DFT results

Within hybrid DFT (HSE06), MgBe2BP2O8(PO4) (P1, No. 1) is found to have a net moment of 0.00 μB/formula unit. Within r²SCAN+rVV10, CaTiN2 (P4/nmm, No. 129) is found to have a net moment of 0.00 μB/formula unit. Cu3VO3 (P21, No. 4) was studied in r²SCAN+U, where its net moment equals 0.15 μB/formula unit. Cu(NO3)2 (P21/c) was studied in r²SCAN+rVV10 (remark: the magnetic order is undecided), where its net moment equals 1.00 μB/formula unit. MnOF (P41212, No. 92) was studied in DFT (PBE), where its net moment equals 0.00 μB/formula unit. Within r²SCAN+rVV10, BaSrHfRuO6 (F-43m, No. 216) (remark: another spin order may be lower) is found to have a net moment of 2.0 μB/formula unit. Within DFT (r2SCAN), NaLiSO4 (P31c, No. 159) is found to have a net moment of 0.00 μB/formula unit. CsLaCu2Sb2 (P-3m1, No. 164) was studied in DFT (r2SCAN), where its net moment equals 0.00 μB/formula unit.